Simulation summary

At the HSE06 level, the (11-20) face of SrZnSi [P6_3/mmc, hexagonal] (6.4 Å slab) (remark: doubtful: it includes the strain energy of another functional's geometry) shows a specific surface energy of 1.07 J/m².
At the r²SCAN+rVV10 level, Pt(001) on ThO2(111) (fluorite structure) (remark: this method failed a lab check: a work of adhesion's change between two substrates) shows a separation work of 1.49 J/m², a work of adhesion Wad (at most 2γ_metal) of 1.49 J/m² and an equilibrium contact angle of 114 degrees.